Mo-Cr compound Mo4Cr5 [#139]
functional: r2SCAN
electric field gradient V_zz at Mo: -2.26 ×10²¹ V/m²
η_Q(Mo): 0.76
unsigned quadrupole coupling constant (QCC) of Mo: 1.20 MHz
maximum molybdenum nuclear quadrupole resonance (NQR) frequency: 0.331 MHz

actinium copper magnesium selenide AcCuMgSe3 [#11]
functional: r2SCAN
electric field gradient V_zz at Cu: 1.42 ×10²¹ V/m²
η_Q(Cu): 0.51
unsigned quadrupole coupling constant (QCC) of Cu: 7.58 MHz
maximum copper nuclear quadrupole resonance (NQR) frequency: 3.95 MHz
electric field gradient V_zz at Mg: -0.67 ×10²¹ V/m²
η_Q(Mg): 0.34

potassium thallium actinium oxide K3TlAc2O6 [#12]
functional: r2SCAN
electric field gradient V_zz at Tl: 6.12 ×10²¹ V/m²
η_Q(Tl): 0.06
electric field gradient V_zz at Ac: 37.7 ×10²¹ V/m²
η_Q(Ac): 0.05

yttrium ruthenium rhodium carbide YRuRh2C [#123]
functional: r2SCAN
electric field gradient V_zz at Rh: 1.76 ×10²¹ V/m²
η_Q(Rh): 0.25
electric field gradient V_zz at C: -0.90 ×10²¹ V/m²
η_Q(C): 0.00